With DFT-LDA, we obtain for BeZn3S4 in P-43m, No. 215 a lowest optical phonon at the zone centre (negative if imaginary) of 96.12 cm⁻¹, a mean electronic relative permittivity of 5.988, a long-wavelength refractive index (mean over directions) of 2.447 and a birefringence (extraordinary less ordinary index) of 0.000.

Calculations on NaBeP in P-6m2, No. 187 with r²SCAN+rVV10 yield a net magnetic moment of 0.00 μB/atom.

Calculations on MgO in R-3m, No. 166 with HSE06 hybrid DFT yield a calculated band gap of 5.84 eV. In the lab, MgO (rock-salt, Fm-3m) shows a band gap of 8.0 eV (approximate value).

With HSE06 with spin–orbit coupling, we obtain for AgGa5Se4S4 in P-42m, No. 111 a undoped Seebeck coefficient (900 K) of -442 μV/K.

With r²SCAN+U, we obtain for Co3V(PO4)4 in Pm, No. 6 an elastic constant (C44) of 55.1 GPa, an elastic constant (C55) of 51.8 GPa, an elastic constant (C66) of 43.9 GPa, an elastic constant (C15) of -3.6 GPa, an elastic constant (C25) of 1.7 GPa and an elastic constant (C35) of -12.3 GPa.

With r2SCAN meta-GGA, we obtain for Ba3CaRuO6 in R-3c a Neel temperature of 4.2 K, a mean field temperature of 7.4 K, a Curie Weiss temperature of -13 K, a magnon bandwidth of 2.2 meV, a fastest magnon speed of 1.6 km/s and a slowest magnon speed of 0.72 km/s.

With HSE06 hybrid DFT, we obtain for a substitutional aluminum impurity at the magnesium site (AlMg) in MgHgSi2P4 in I-4, No. 82 a transition level above valence band (+1/0) of 2.17 eV and a transition level below conduction band (+1/0) of 0.03 eV.

Calculations on GdTl3 in Pm-3m, No. 221 with r2SCAN meta-GGA yield an absorption of a small sphere in water (400 to 700 nm) of 17 μm²/μm³ and an absorption of a small sphere in water (700 to 1350 nm) of 3.1 μm²/μm³.

With r2SCAN meta-GGA, we obtain for Cs2BaPu2O7 in I4/mmm a distance to the next valence band of its spin of 0.00 eV.

With r²SCAN with HSE06 band edges, we obtain for lithium at an interstitial site (Li_i) in Rb2ZnH4 in Pnma, No. 62 a zero phonon line (hole capture at charge 0) of 4.17 eV, a relaxation energy (hole capture at charge 0) of 0.67 eV, an emission peak if radiative (hole capture at charge 0) of 3.50 eV and an emission width at 300 K (hole capture at charge 0) of 0.55 eV.

With r²SCAN+rVV10, we obtain for Cs2H2Po in C2/c a calculated least direct gap with spin-orbit coupling of 2.56 eV.

With HSE06 hybrid DFT, we obtain for Fe6O7F5 in P1, No. 1 a calculated least direct gap of 1.90 eV.

Calculations on BaCuSi2O6 in I41/acd with r2SCAN meta-GGA yield a rms displacement along one axis at 298 K (Ba) of 0.103 Å, a rms displacement along one axis at 298 K (Cu) of 0.083 Å, a rms displacement along one axis at 298 K (Si) of 0.081 Å and a rms displacement along one axis at 298 K (O) of 0.114 Å.

With r2SCAN meta-GGA, we obtain for Y5Ni2Pt in I4/mcm, No. 140 a net spin moment (with spin-orbit coupling) of 0.94 μB per formula unit.

Calculations on TlCu(CO3)(OH) in P6_3/m, No. 176 with r²SCAN+rVV10 yield a vibrational free energy (50 K) of 111 meV/atom, a vibrational free energy (100 K) of 108 meV/atom, a vibrational free energy (200 K) of 95 meV/atom, a vibrational free energy (298 K) of 75 meV/atom, a vibrational free energy (600 K) of -16 meV/atom and a vibrational free energy (1000 K) of -186 meV/atom.

With r²SCAN+rVV10 with HSE06 band edges, we obtain for the SiTe2(0001) (P-3m1)/ZnS(111)B (F-43m) interface, lattice match 3 (remark: this method failed a lab check: a barrier's change between two metals on one substrate) an electron barrier of 2.92 eV and a hole barrier of 0.484 eV.